DFT results

Be8Ge8BiP15 (P1) was studied in evGW0, where its theoretical band gap equals 1.6 eV.
Within HSE06, As6Ga5In3P2 (R3m, #160) (at 1 GPa) is found to have a theoretical band gap of 0.7 eV.
Within BEEF-vdW, Rb2ZnGeSe4 (I-42m) (-2% biaxial strain in the (100) plane) is found to have a theoretical band gap of 1.7 eV.
Within HISS, TiSn3S3Se5 (P3m1) (-0.8% uniaxial strain along [1-100]) (remark: doubtful: the cells may differ in a second way, such as a distortion that only some of them made, so their differences needn't come from the stated change) is found to have a theoretical band gap of 1.2 eV.